DFT results

Task: estimate the r2SCAN meta-GGA result for AlGaSr6 [No. 139].
Answer: volume of the conventional unit cell 681.6 Å³ and number of atoms in the cell 16

Task: estimate the r²SCAN+rVV10 result for C18H20CuN2O10S2 [No. 2].
Answer: volume of the conventional unit cell (53 atoms) 506.2 Å³

Task: estimate the PBEsol+D3 result for BaCa2Mg [P4mm].
Answer: volume of the conventional unit cell 156.4 Å³ and number of atoms in the cell 4

Task: estimate the r²SCAN+rVV10 result for Np3Ag2TlS8 [No. 160].
Answer: volume of the conventional unit cell (hexagonal axes) 1040 Å³ and number of atoms in the cell 42

Q: What does DFT (PBEsol) give for rock salt lead sulphide?
A: The volume of the conventional unit cell is 205.1 Å³, the number of formula units Z is 4 and the volume per atom is 25.64 Å³.

Q: What does MACE-MPA-0 (machine-learned potential) give for SnRuSr2O6 [No. 87]?
A: The volume of the conventional unit cell is 264.8 Å³ and the number of formula units Z is 2.

Q: What does PET-OMat-S (machine-learned potential) give for SrSn5Te6 [C2/m]?
A: The volume of the conventional unit cell is 817.1 Å³ and the number of formula units Z is 2.

Task: estimate the DFT (PBEsol) result for BaPd2Ag4 [I4/mmm].
Answer: volume of the conventional unit cell 269.3 Å³, number of formula units Z 2 and volume per atom 19.23 Å³

Q: What does DFT (PBEsol) give for GaInSb2 [No. 156]?
A: The volume of the conventional unit cell (4 atoms) is 126.2 Å³.

Task: estimate the r²SCAN+rVV10 result for AgInTeSe [I212121].
Answer: volume of the conventional unit cell 486.6 Å³, number of atoms in the cell 16 and volume per atom 30.41 Å³

Task: estimate the r2SCAN meta-GGA result for TlMgLi2 [No. 225].
Answer: volume of the conventional unit cell 298.0 Å³ and number of atoms in the cell 16

Q: What does r2SCAN meta-GGA give for CdK4P2 [No. 166]?
A: The volume of the conventional unit cell (hexagonal axes, 21 atoms) is 757.9 Å³.

Q: What does r2SCAN meta-GGA give for Nb14Cu3S24 [No. 1]?
A: The volume of the conventional unit cell is 748.7 Å³ and the number of atoms in the cell is 41.

Q: What does DFT (PBE) give for titanium orthosilicate [No. 186]?
A: The volume of the conventional unit cell (12 atoms) is 251.3 Å³.

Q: What does DFT (PBEsol) give for Sn4Si7C [No. 156]?
A: The volume of the conventional unit cell (12 atoms) is 275.0 Å³ and the volume per atom is 22.91 Å³.

Q: What does PET-OMat-S (machine-learned potential) give for Pd4Pt2Cu2Co [No. 44]?
A: The volume of the conventional unit cell is 257.0 Å³ and the number of formula units Z is 2.

Task: estimate the MACE-MPA-0 (machine-learned potential) result for silver aluminium telluride [No. 166].
Answer: volume of the conventional unit cell (hexagonal axes, 12 atoms) 302.1 Å³

Q: What does DFT (PBE) give for scheelite-type silver pertechnetate?
A: The volume of the conventional unit cell (24 atoms) is 350.8 Å³.

Task: estimate the HSE06 hybrid DFT result for MnP-type vanadium(II) sulfide.
Answer: volume of the conventional unit cell (8 atoms) 106.7 Å³

Task: estimate the MACE-MPA-0 (machine-learned potential) result for GaSe [I4/mcm].
Answer: volume of the conventional unit cell (Z = 8) 388.9 Å³

Q: What does DFT (PBEsol) give for In2ZnAu [No. 194]?
A: The volume of the conventional unit cell is 171.2 Å³ and the number of atoms in the cell is 8.

Q: What does MACE-MPA-0+D3(BJ) (machine-learned potential) give for TlKSrO2 [No. 12]?
A: The volume of the conventional unit cell is 418.6 Å³, the number of formula units Z is 4 and the volume per atom is 20.93 Å³.

Task: estimate the DFT-LDA result for Nb3Ta4 [No. 191].
Answer: volume of the conventional unit cell (7 atoms) 123.4 Å³

Task: estimate the r2SCAN meta-GGA result for PtSnGe [P21/c].
Answer: volume of the conventional unit cell 250.0 Å³ and number of formula units Z 4